Computed values

When C<sub>16</sub>H<sub>10</sub>BrN<sub>4</sub>O<sub>3</sub>Re (P-1, No. 2) is calculated with r2SCAN+rVV10, the average volume per atom is 11.5 Å³/atom.
When V4AlSn (I422) is calculated with DFT-r2SCAN, the bulk modulus K is 139 GPa.
We ran DFT-r2SCAN on Mo<sub>2</sub>WN<sub>6</sub> (C222, No. 21) (remark: doubtful) and found that its direction-averaged optical dielectric constant is 11.75 and its polarization-averaged long-wavelength refractive index is 3.428.
We ran r2SCAN+rVV10 with HSE06 band edges on Br incorporated on the Se sublattice (Br<sub>Se</sub>) in bismuth diselenide (C2/m, No. 12) (4i site at (0.35, 0, 0.39), under the growth conditions most favorable for the defect) and found that its formation energy at the VBM for charge state +1 is 0.07 eV and its formation energy at the VBM for charge state 0 is 1.09 eV.
When Heusler MgPd<sub>2</sub>In is calculated with DFT-r2SCAN, the mean Bader effective charge Q<sub>B</sub> of Mg is 1.61 e, the mean Bader effective charge Q<sub>B</sub> of Pd is -1.02 e and the mean Bader effective charge Q<sub>B</sub> of In is 0.43 e.
When Y<sub>2</sub>MgSe<sub>4</sub> (Pnma, No. 62) (temperature: 300) is calculated with Boltzmann equation in PET-MAD, on a structure that the potential relaxed and DFT didn't, the Tr(κ<sub>L</sub>)/3 at 300 K (BTE, ML interatomic potential) is 2.69 W/m·K, the lattice thermal conductivity along the most conductive direction at 300 K from the Boltzmann transport equation with a machine-learned potential is 3.01 W/m·K, the phonon thermal conductivity κ<sub>ph</sub> in the direction where it is lowest, from the Boltzmann equation with an ML potential at 300 K is 2.07 W/m·K, the highest-to-lowest directional ratio of lattice thermal conductivity κ<sub>l</sub> at 300 K obtained by solving the BTE with a machine learning potential (MLP) is 1.45, the orientation-averaged phonon thermal conductivity at 300 K excluding phonon-isotope scattering (BTE with MLIP force constants) is 2.72 W/m·K and the mean ratio of phonon linewidth to phonon frequency at 300 K from the Boltzmann equation with MLIP force constants is 1.52 %.
We ran DFT-r2SCAN on ScZr<sub>8</sub> (P6/mmm, No. 191) and found that its formation energy from the elements is -0.02 eV per atom.
When Ba₂ScTaSe₆ (R3̄m, no. 166) is calculated with r2SCAN+rVV10, the average volume per atom is 27.4 Å³/atom.
We ran DFT-r2SCAN on a (10-11)-oriented surface of Zr<sub>5</sub>C<sub>4</sub>N (R-3m, No. 166) (terminated by half a plane of C over Zr and N) and found that its vacuum work function is 3.71 eV.
We ran DFT-PBEsol on PtGaSi (P4/nmm, No. 129) and found that its electron-phonon resistivity at 300 K is 16.1 micro-ohm cm.
We ran r2SCAN+rVV10 on Fr2AgCmCl6 (Fm-3m) and found that its energy above the ground-state hull is 0.0 meV per atom, its crystallographic density D<sub>x</sub> is 5.38 g/cm3, its total magnetization is 7 μB per formula unit and its energy of formation including the spin-orbit interaction is -2.141 eV per atom.
When La<sub>2</sub>Rh<sub>4</sub>InSb<sub>3</sub> (P-4m2, No. 115) is calculated with DFT-r2SCAN, the mean Bader effective charge Q<sub>B</sub> of La is 1.60 e, the mean Bader effective charge Q<sub>B</sub> of Rh is -0.86 e, the mean Bader effective charge Q<sub>B</sub> of In is 0.36 e and the mean Bader effective charge Q<sub>B</sub> of Sb is -0.04 e.